Computed values

tetragonal RhTi
functional: PET-OMat-S (machine-learned potential)
unit cell volume: 29.94 Å³
number of atoms in the cell: 2
volume per atom: 14.97 Å³

WSeTe (Amm2)
functional: rev-vdW-DF2
cell volume (12 atoms): 275.0 Å³

CuAg4Co3 (P2/m)
functional: SevenNet-0 (machine-learned potential)
volume of the unit cell (8 atoms): 118.5 Å³

Ga3Ni2Sb (R3m)
functional: r²SCAN
volume of the conventional unit cell (hexagonal axes, 18 atoms): 290.5 Å³

Rh3Si2Se2 (R-3m)
functional: r²SCAN
volume of the unit cell (hexagonal axes, Z = 3): 339.3 Å³

C4H6Cl10Si4 (P-1)
functional: HSE06+D3
unit-cell volume: 476.1 Å³
number of formula units Z: 1
volume per atom: 19.84 Å³

Mg2SnF6 (P-31m)
functional: r²SCAN
unit cell volume: 121.9 Å³
number of atoms in the cell: 9

Al7P6Sb (R3m)
functional: PET-OMat-S (machine-learned potential)
volume of the conventional unit cell (hexagonal axes): 923.2 Å³
number of atoms in the cell: 42